Task: estimate the r2SCAN meta-GGA result for LiPd6ZnIn4 (P-3m1).
Answer: unit cell volume (12 atoms) 196.2 Å³ and volume per atom 16.35 Å³

Task: estimate the WC result for anti-K2NiF4-type K4OBr2.
Answer: unit cell volume 432.8 Å³, number of atoms in the cell 14 and volume per atom 30.91 Å³